{"compound": "Ca3AlAs3", "space_group": "Pnma", "system": "electrons", "method": "r²SCAN+SOC", "S (900 K, doping 1e+18 cm⁻³) [μV K⁻¹]": -547, "S (900 K, doping 1e+19 cm⁻³) [μV K⁻¹]": -358, "S (900 K, doping 1e+20 cm⁻³) [μV K⁻¹]": -171}
{"compound": "Zr2Rh3Ir3", "space_group": "Pmmm", "method": "r2SCAN", "remark": "metallic, and in good metals electrons carry most of the heat", "bulk-to-shear modulus ratio": 1.80, "speed of longitudinal sound waves [km/s]": 5.58, "transverse sound velocity [km/s]": 3.15, "average sound speed v_avg [km/s]": 3.50, "Debye temperature TD [K]": 420, "glass limit of κ_lat [W/m·K]": 1.1}
{"compound": "triclinic TlPuH₂Cl₈", "space_group": "P-1", "method": "r²SCAN+rVV10", "theoretical smallest direct gap [eV]": 0.87, "theoretical band gap with SOC [eV]": 0.94}
{"compound": "monoclinic Tl₂B₂Se₇", "space_group": "C2/c", "method": "r²SCAN+rVV10", "first moment of the normalized thallium partial phonon density of states [1/cm]": 41, "first moment of the normalized boron partial phonon density of states [1/cm]": 576, "first moment of the normalized selenium partial phonon density of states [1/cm]": 150}